First-principles data

Formula & Space group & Functional & avg. distance from S to its 6 NNs [Å] & avg. distance from Te to its 6 NNs [Å] \\
\hline
Pb6S3Se4Sn2Te & Cm & DFT (r2SCAN) & 3.017 & 3.173 \\